First-principles data

## SiNF (Pmn21)
r2SCAN+rVV10 results
closest Si–F contact distance: 1.59 Å
closest Si–N contact distance: 1.72 Å

## FrCrF6 (C2/m)
r2SCAN+U results
energy above hull (E_hull): 0.0 meV/atom
ρ_calc: 4.40 g/cm³
formation energy E_f calculated with spin–orbit coupling (SOC): -2.606 eV atom⁻¹